{"compound": "hexagonal HgPd", "space_group": "P6₃/mmc", "method": "r2SCAN meta-GGA", "volume of the conventional unit cell (4 atoms) [Å³]": 73.28}
{"compound": "monoclinic Ag₃CsSe₂", "space_group": "C2/m", "method": "r2SCAN+rVV10", "volume of the conventional unit cell (Z = 4) [Å³]": 614.2}
{"compound": "TiAgAl", "space_group": "Cmcm", "method": "r2SCAN meta-GGA", "volume of the conventional unit cell (Z = 4) [Å³]": 196.0, "volume per atom [Å³]": 16.33}
{"compound": "CdI2-type GeI2", "space_group": "P-3m1", "method": "rev-vdW-DF2", "volume of the conventional unit cell (Z = 1) [Å³]": 107.1}
{"compound": "monoclinic Cs₆Sb₂Se₇", "space_group": "P2₁", "method": "HSE06+D3", "volume of the conventional unit cell (Z = 2) [Å³]": 1196}
{"compound": "trigonal Fe₂PbCl₆", "space_group": "P3̄1m", "method": "r2SCAN meta-GGA", "volume of the conventional unit cell [Å³]": 220.3, "number of atoms in the cell": 9}
{"compound": "Ce2Ni2Zn", "space_group": "Immm", "method": "r2SCAN+rVV10", "volume of the conventional unit cell (10 atoms) [Å³]": 182.5}
{"compound": "cubic caesium germanium iodide", "space_group": "Pm3̄m", "method": "CHGNet 0.3.0 (machine-learned potential)", "volume of the conventional unit cell (Z = 1) [Å³]": 217.9}
{"compound": "tetragonal Co₃Ta", "space_group": "I4/mmm", "method": "r2SCAN meta-GGA", "volume of the conventional unit cell (Z = 4) [Å³]": 193.9, "volume per atom [Å³]": 12.12}
{"compound": "NaBa4Bi3O11", "space_group": "I4mm", "method": "r2SCAN meta-GGA", "volume of the conventional unit cell (Z = 2) [Å³]": 633.1}
{"compound": "cubic Pb₂SeTe", "space_group": "Fd3̄m", "method": "HSE06 hybrid DFT", "volume of the conventional unit cell [Å³]": 2038, "number of formula units Z": 16}
{"compound": "orthorhombic In₅Au₃Sb", "space_group": "Imm2", "method": "r2SCAN meta-GGA", "volume of the conventional unit cell [Å³]": 435.2, "number of atoms in the cell": 18}